Calculated properties

Within r2SCAN, Ti4GaPN2 [#187] is found to have a field gradient Vzz (N) of 0.05 ×10²¹ V/m², a field gradient's asymmetry (N) of 0.00, a quadrupole coupling size (N) of 0.026 MHz and a highest NQR line (N) of 0.019 MHz.

Within r2SCAN, Mg8Sn2Bi [C2/m] is found to have a field gradient Vzz (Sn) of -6.94 ×10²¹ V/m², a field gradient's asymmetry (Sn) of 0.85, a field gradient Vzz (Bi) of 23.3 ×10²¹ V/m², a field gradient's asymmetry (Bi) of 0.03, a quadrupole coupling size (Bi) of 238 MHz and a highest NQR line (Bi) of 39.6 MHz.

Ra2CePdO6 [#225] was studied in r2SCAN, where its field gradient Vzz (Ra) equals 0.00 ×10²¹ V/m², its field gradient Vzz (Ce) equals 0.00 ×10²¹ V/m², its field gradient Vzz (Pd) equals 0.00 ×10²¹ V/m², its field gradient Vzz (O) equals 10.9 ×10²¹ V/m², its field gradient's asymmetry (O) equals 0.00 and its quadrupole coupling size (O) equals 6.77 MHz.

Within r2SCAN, LaZn3Al [#67] is found to have a field gradient Vzz (La) of 6.22 ×10²¹ V/m², a field gradient's asymmetry (La) of 0.02, a quadrupole coupling size (La) of 31.0 MHz, a highest NQR line (La) of 6.63 MHz, a field gradient Vzz (Al) of -1.94 ×10²¹ V/m² and a field gradient's asymmetry (Al) of 0.02.

Within r2SCAN+U, Sr2UPuO6 [#14] is found to have a field gradient Vzz (Sr) of -5.75 ×10²¹ V/m², a field gradient's asymmetry (Sr) of 0.59, a quadrupole coupling size (Sr) of 42.4 MHz and a highest NQR line (Sr) of 6.86 MHz.

ZrCu5Al7 [Imm2] was studied in r2SCAN, where its field gradient Vzz (Zr) equals -1.85 ×10²¹ V/m², its field gradient's asymmetry (Zr) equals 0.13, its quadrupole coupling size (Zr) equals 7.88 MHz and its highest NQR line (Zr) equals 2.35 MHz.

Within r2SCAN+rVV10, Rb2HgTiS4 [#70] is found to have a field gradient Vzz (Rb) of 3.84 ×10²¹ V/m², a field gradient's asymmetry (Rb) of 0.70, a quadrupole coupling size (Rb) of 12.4 MHz, a highest NQR line (Rb) of 6.68 MHz, a field gradient Vzz (Ti) of 1.39 ×10²¹ V/m² and a field gradient's asymmetry (Ti) of 0.47.

Tl2ZnFeF6 [#71] was studied in r2SCAN+U, where its field gradient Vzz (Fe) equals 20.3 ×10²¹ V/m² and its field gradient's asymmetry (Fe) equals 0.12.

Within r2SCAN, Cu6TaNbSe8 [#216] is found to have a field gradient Vzz (Cu) of -1.47 ×10²¹ V/m², a field gradient's asymmetry (Cu) of 0.33, a quadrupole coupling size (Cu) of 7.83 MHz, a highest NQR line (Cu) of 3.99 MHz, a field gradient Vzz (Ta) of 0.00 ×10²¹ V/m² and a field gradient Vzz (Nb) of 0.00 ×10²¹ V/m².

Within r2SCAN, Ac3Ru2O10 [#12] is found to have a field gradient Vzz (Ru) of -7.64 ×10²¹ V/m², a field gradient's asymmetry (Ru) of 0.92, a quadrupole coupling size (Ru) of 85.0 MHz and a highest NQR line (Ru) of 22.8 MHz.

Sc(SeH)Se [#31] was studied in r2SCAN+rVV10, where its field gradient Vzz (Sc) equals 1.20 ×10²¹ V/m², its field gradient's asymmetry (Sc) equals 0.23, its quadrupole coupling size (Sc) equals 6.38 MHz, its highest NQR line (Sc) equals 1.36 MHz, its field gradient Vzz (H) equals 1.70 ×10²¹ V/m² and its field gradient's asymmetry (H) equals 0.00.

Sc8RhPt2 [#12] was studied in r2SCAN, where its field gradient Vzz (Rh) equals 5.37 ×10²¹ V/m² and its field gradient's asymmetry (Rh) equals 0.77.

Within r2SCAN+rVV10, Ba5La3Te8 [#166] is found to have a field gradient Vzz (La) of 0.72 ×10²¹ V/m², a field gradient's asymmetry (La) of 0.61, a quadrupole coupling size (La) of 3.60 MHz and a highest NQR line (La) of 0.741 MHz.

La2ScCu2 [#127] was studied in r2SCAN, where its field gradient Vzz (La) equals -4.34 ×10²¹ V/m², its field gradient's asymmetry (La) equals 0.12, its quadrupole coupling size (La) equals 21.6 MHz, its highest NQR line (La) equals 4.62 MHz, its field gradient Vzz (Sc) equals -0.19 ×10²¹ V/m² and its field gradient's asymmetry (Sc) equals 0.00.

Within r2SCAN, Sr2NiRuZn6 [#166] is found to have a field gradient Vzz (Sr) of 1.97 ×10²¹ V/m², a field gradient's asymmetry (Sr) of 0.00, a quadrupole coupling size (Sr) of 14.5 MHz, a highest NQR line (Sr) of 2.42 MHz, a field gradient Vzz (Ni) of 0.36 ×10²¹ V/m² and a field gradient's asymmetry (Ni) of 0.00.

C2H6O2N4 [#14] was studied in r2SCAN+rVV10, where its field gradient Vzz (C) equals 2.71 ×10²¹ V/m², its field gradient's asymmetry (C) equals 0.38, its field gradient Vzz (O) equals -13.1 ×10²¹ V/m², its field gradient's asymmetry (O) equals 0.63, its quadrupole coupling size (O) equals 8.13 MHz and its highest NQR line (O) equals 2.29 MHz.

NaMgZnF6 [#102] was studied in r2SCAN, where its field gradient Vzz (Na) equals 0.44 ×10²¹ V/m², its field gradient's asymmetry (Na) equals 0.38, its quadrupole coupling size (Na) equals 1.10 MHz, its highest NQR line (Na) equals 0.562 MHz, its field gradient Vzz (Mg) equals -0.52 ×10²¹ V/m² and its field gradient's asymmetry (Mg) equals 0.08.

Within r2SCAN, huntite-type lanthanum scandium borate is found to have a field gradient Vzz (La) of -7.43 ×10²¹ V/m², a field gradient's asymmetry (La) of 0.00, a quadrupole coupling size (La) of 37.0 MHz, a highest NQR line (La) of 7.93 MHz, a field gradient Vzz (Sc) of -1.64 ×10²¹ V/m² and a field gradient's asymmetry (Sc) of 0.20.

Sr2ScAu3Sn4 [#115] was studied in r2SCAN, where its field gradient Vzz (Sr) equals 2.70 ×10²¹ V/m², its field gradient's asymmetry (Sr) equals 0.67, its quadrupole coupling size (Sr) equals 19.9 MHz, its highest NQR line (Sr) equals 3.19 MHz, its field gradient Vzz (Sc) equals -1.29 ×10²¹ V/m² and its field gradient's asymmetry (Sc) equals 0.00.

CaGaSi [#187] was studied in r2SCAN, where its field gradient Vzz (Ca) equals 0.82 ×10²¹ V/m², its field gradient's asymmetry (Ca) equals 0.00, its quadrupole coupling size (Ca) equals 0.809 MHz, its highest NQR line (Ca) equals 0.173 MHz, its field gradient Vzz (Ga) equals 1.73 ×10²¹ V/m² and its field gradient's asymmetry (Ga) equals 0.00.

La2YRu [Cmcm] was studied in r2SCAN, where its field gradient Vzz (La) equals -7.73 ×10²¹ V/m², its field gradient's asymmetry (La) equals 0.80, its quadrupole coupling size (La) equals 38.5 MHz, its highest NQR line (La) equals 7.69 MHz, its field gradient Vzz (Y) equals -6.89 ×10²¹ V/m² and its field gradient's asymmetry (Y) equals 0.82.

Ba5SrMg4 [P4/mmm] was studied in r2SCAN, where its field gradient Vzz (Sr) equals 0.32 ×10²¹ V/m², its field gradient's asymmetry (Sr) equals 0.00, its quadrupole coupling size (Sr) equals 2.37 MHz and its highest NQR line (Sr) equals 0.394 MHz.

Within r2SCAN+U, CsTlNpF6 [#149] is found to have a field gradient Vzz (Cs) of 3.45 ×10²¹ V/m², a field gradient's asymmetry (Cs) of 0.00, a quadrupole coupling size (Cs) of 0.286 MHz, a highest NQR line (Cs) of 0.061 MHz, a field gradient Vzz (Tl) of 7.51 ×10²¹ V/m² and a field gradient's asymmetry (Tl) of 0.00.

Cu4Zn [#87] was studied in r2SCAN, where its field gradient Vzz (Cu) equals 0.89 ×10²¹ V/m², its field gradient's asymmetry (Cu) equals 0.86, its quadrupole coupling size (Cu) equals 4.75 MHz, its highest NQR line (Cu) equals 2.65 MHz, its field gradient Vzz (Zn) equals 0.10 ×10²¹ V/m² and its field gradient's asymmetry (Zn) equals 0.00.

La6Ru2In [#12] was studied in r2SCAN, where its field gradient Vzz (Ru) equals 14.8 ×10²¹ V/m², its field gradient's asymmetry (Ru) equals 0.07, its quadrupole coupling size (Ru) equals 165 MHz, its highest NQR line (Ru) equals 49.4 MHz, its field gradient Vzz (In) equals -3.78 ×10²¹ V/m² and its field gradient's asymmetry (In) equals 0.56.

CoIr6Zn [#12] was studied in r2SCAN, where its field gradient Vzz (Co) equals 4.99 ×10²¹ V/m², its field gradient's asymmetry (Co) equals 0.23, its quadrupole coupling size (Co) equals 50.7 MHz, its highest NQR line (Co) equals 10.8 MHz, its field gradient Vzz (Zn) equals -0.20 ×10²¹ V/m² and its field gradient's asymmetry (Zn) equals 0.32.

HfMnB4 [Pbam] was studied in r2SCAN, where its field gradient Vzz (Hf) equals -7.42 ×10²¹ V/m², its field gradient's asymmetry (Hf) equals 0.25, its quadrupole coupling size (Hf) equals 605 MHz, its highest NQR line (Hf) equals 129 MHz, its field gradient Vzz (Mn) equals -3.11 ×10²¹ V/m² and its field gradient's asymmetry (Mn) equals 0.37.

Within r2SCAN, PdPt4Zn5 [P4/mmm] is found to have a field gradient Vzz (Pd) of 7.18 ×10²¹ V/m², a field gradient's asymmetry (Pd) of 0.00, a quadrupole coupling size (Pd) of 115 MHz and a highest NQR line (Pd) of 34.4 MHz.

CaZr(PO4)2 [#62] was studied in r2SCAN, where its field gradient Vzz (Ca) equals -4.53 ×10²¹ V/m², its field gradient's asymmetry (Ca) equals 0.71, its quadrupole coupling size (Ca) equals 4.47 MHz, its highest NQR line (Ca) equals 0.906 MHz, its field gradient Vzz (Zr) equals -5.81 ×10²¹ V/m² and its field gradient's asymmetry (Zr) equals 0.64.

Within r2SCAN, Rh3ZnC [Pm-3m] is found to have a field gradient Vzz (Rh) of -0.33 ×10²¹ V/m², a field gradient's asymmetry (Rh) of 0.00, a field gradient Vzz (Zn) of 0.00 ×10²¹ V/m² and a field gradient Vzz (C) of 0.00 ×10²¹ V/m².

VRh2Cu [#123] was studied in r2SCAN, where its field gradient Vzz (V) equals -0.87 ×10²¹ V/m², its field gradient's asymmetry (V) equals 0.00, its quadrupole coupling size (V) equals 1.10 MHz, its highest NQR line (V) equals 0.235 MHz, its field gradient Vzz (Rh) equals -5.49 ×10²¹ V/m² and its field gradient's asymmetry (Rh) equals 0.54.

Within r2SCAN, La6Zn5Al [#65] is found to have a field gradient Vzz (Al) of -0.22 ×10²¹ V/m², a field gradient's asymmetry (Al) of 0.45, a quadrupole coupling size (Al) of 0.779 MHz and a highest NQR line (Al) of 0.225 MHz.